Calculated properties

formula, symmetry, functional, remark, cell volume V (4 atoms) [Å³]
tetragonal MgPbO2, P4mm, rev-vdW-DF2, doubtful, 70.02